{"compound": "PbCuAsO4", "space_group": "P-1", "method": "r2SCAN", "stiffness coefficient c11 [GPa]": 74.5, "stiffness coefficient c12 [GPa]": 37.3, "stiffness coefficient c13 [GPa]": 26.7, "stiffness coefficient c22 [GPa]": 70.2, "stiffness coefficient c23 [GPa]": 15.0, "stiffness coefficient c33 [GPa]": 60.1}
{"compound": "Cu3AsSe2S2", "space_group": "Fmm2", "method": "r2SCAN", "stiffness coefficient c11 [GPa]": 117, "stiffness coefficient c12 [GPa]": 37.6, "stiffness coefficient c13 [GPa]": 59.6, "stiffness coefficient c22 [GPa]": 130, "stiffness coefficient c23 [GPa]": 62.5, "stiffness coefficient c33 [GPa]": 99.0}
{"compound": "LiTaO3", "space_group": "P-1", "method": "r2SCAN", "stiffness coefficient c44 [GPa]": 22.6, "stiffness coefficient c55 [GPa]": 38.8, "stiffness coefficient c66 [GPa]": 24.0, "stiffness coefficient c14 [GPa]": 3.1, "stiffness coefficient c15 [GPa]": 4.5, "stiffness coefficient c16 [GPa]": -4.6}
{"compound": "In3Se4", "space_group": "C2/m", "method": "r²SCAN+rVV10", "stiffness coefficient c46 [GPa]": -2.2}
{"compound": "PrGa2Al2", "space_group": "I4/mmm", "method": "r2SCAN", "stiffness coefficient c11 [GPa]": 117, "stiffness coefficient c12 [GPa]": 69.4, "stiffness coefficient c13 [GPa]": 54.7, "stiffness coefficient c33 [GPa]": 136, "stiffness coefficient c44 [GPa]": 26.2, "stiffness coefficient c66 [GPa]": 52.1}
{"compound": "Cu2ZnSiTe2Se2", "space_group": "C2", "method": "r2SCAN", "stiffness coefficient c11 [GPa]": 102, "stiffness coefficient c12 [GPa]": 50.5, "stiffness coefficient c13 [GPa]": 38.1, "stiffness coefficient c22 [GPa]": 88.3, "stiffness coefficient c23 [GPa]": 50.7, "stiffness coefficient c33 [GPa]": 99.9}
{"compound": "CuS2", "space_group": "C2/m", "method": "r2SCAN", "stiffness coefficient c46 [GPa]": 2.4}
{"compound": "C12H12N4O4Zn", "space_group": "P-1", "method": "r²SCAN+rVV10", "stiffness coefficient c24 [GPa]": 6.6, "stiffness coefficient c25 [GPa]": -0.9, "stiffness coefficient c26 [GPa]": -1.9, "stiffness coefficient c34 [GPa]": 3.2, "stiffness coefficient c35 [GPa]": 0.0, "stiffness coefficient c36 [GPa]": -0.9}
{"compound": "ScPdAu4", "space_group": "C2/m", "method": "r2SCAN", "stiffness coefficient c44 [GPa]": 33.3, "stiffness coefficient c55 [GPa]": 44.4, "stiffness coefficient c66 [GPa]": 38.3, "stiffness coefficient c15 [GPa]": 17.9, "stiffness coefficient c25 [GPa]": -14.9, "stiffness coefficient c35 [GPa]": 7.2}
{"compound": "Ta4NiSi", "space_group": "I422", "method": "r2SCAN", "stiffness coefficient c11 [GPa]": 386, "stiffness coefficient c12 [GPa]": 169, "stiffness coefficient c13 [GPa]": 138, "stiffness coefficient c33 [GPa]": 429, "stiffness coefficient c44 [GPa]": 136, "stiffness coefficient c66 [GPa]": 142}
{"compound": "Sc6ZrS8", "space_group": "Fm-3m", "method": "r2SCAN", "stiffness coefficient c11 [GPa]": 222, "stiffness coefficient c12 [GPa]": 32.2, "stiffness coefficient c44 [GPa]": 42.6}
{"compound": "AgCu5F12", "space_group": "P-1", "method": "r2SCAN", "stiffness coefficient c45 [GPa]": -1.8, "stiffness coefficient c46 [GPa]": -14.1, "stiffness coefficient c56 [GPa]": -1.6}
{"compound": "Mg16AuAl12", "space_group": "Cm", "method": "r2SCAN", "stiffness coefficient c44 [GPa]": 36.9, "stiffness coefficient c55 [GPa]": 24.3, "stiffness coefficient c66 [GPa]": 22.1, "stiffness coefficient c15 [GPa]": -1.4, "stiffness coefficient c25 [GPa]": 0.1, "stiffness coefficient c35 [GPa]": -2.4}
{"compound": "Th2CCl3", "space_group": "C2/m", "method": "r²SCAN+rVV10", "stiffness coefficient c46 [GPa]": 3.8}
{"compound": "C13H14AgClN2O4S2", "space_group": "P-1", "method": "r²SCAN+rVV10", "stiffness coefficient c24 [GPa]": -3.6, "stiffness coefficient c25 [GPa]": -4.2, "stiffness coefficient c26 [GPa]": -4.3, "stiffness coefficient c34 [GPa]": 2.6, "stiffness coefficient c35 [GPa]": -8.7, "stiffness coefficient c36 [GPa]": -2.3}
{"compound": "BaZrMoN4", "space_group": "P21/m", "method": "r2SCAN", "stiffness coefficient c46 [GPa]": -10.2}
{"compound": "As4S5", "space_group": "P21/m", "method": "r²SCAN+rVV10", "stiffness coefficient c44 [GPa]": 11.2, "stiffness coefficient c55 [GPa]": 12.6, "stiffness coefficient c66 [GPa]": 8.9, "stiffness coefficient c15 [GPa]": -0.9, "stiffness coefficient c25 [GPa]": 1.9, "stiffness coefficient c35 [GPa]": -1.9}
{"compound": "Zr3AsTe3", "space_group": "P21/m", "method": "r²SCAN+rVV10", "stiffness coefficient c46 [GPa]": 2.2}
{"compound": "Mg7Ga5", "space_group": "C2/m", "method": "r2SCAN", "remark": "elastically unstable", "stiffness coefficient c44 [GPa]": -5.4, "stiffness coefficient c55 [GPa]": 11.4, "stiffness coefficient c66 [GPa]": 16.6, "stiffness coefficient c15 [GPa]": 2.2, "stiffness coefficient c25 [GPa]": 0.6, "stiffness coefficient c35 [GPa]": 3.9}
{"compound": "TmAu4", "space_group": "I4/m", "method": "r2SCAN", "stiffness coefficient c11 [GPa]": 160, "stiffness coefficient c12 [GPa]": 119, "stiffness coefficient c13 [GPa]": 120, "stiffness coefficient c33 [GPa]": 163, "stiffness coefficient c44 [GPa]": 54.3, "stiffness coefficient c66 [GPa]": 44.6}
{"compound": "Ca2MgP2", "space_group": "Cmc21", "method": "r2SCAN", "stiffness coefficient c44 [GPa]": 34.7, "stiffness coefficient c55 [GPa]": 44.1, "stiffness coefficient c66 [GPa]": 39.7}
{"compound": "TiV4W5", "space_group": "P4/mmm", "method": "r2SCAN", "stiffness coefficient c11 [GPa]": 343, "stiffness coefficient c12 [GPa]": 200, "stiffness coefficient c13 [GPa]": 188, "stiffness coefficient c33 [GPa]": 341, "stiffness coefficient c44 [GPa]": 40.3, "stiffness coefficient c66 [GPa]": 36.6}
{"compound": "BiNbO4", "space_group": "P-1", "method": "r2SCAN", "stiffness coefficient c11 [GPa]": 192, "stiffness coefficient c12 [GPa]": 49.4, "stiffness coefficient c13 [GPa]": 68.7, "stiffness coefficient c22 [GPa]": 174, "stiffness coefficient c23 [GPa]": 47.3, "stiffness coefficient c33 [GPa]": 114}
{"compound": "Mg2MnSc2S6", "space_group": "C2/m", "method": "r2SCAN", "stiffness coefficient c44 [GPa]": 38.2, "stiffness coefficient c55 [GPa]": 45.9, "stiffness coefficient c66 [GPa]": 43.9, "stiffness coefficient c15 [GPa]": -4.0, "stiffness coefficient c25 [GPa]": -1.3, "stiffness coefficient c35 [GPa]": -0.7}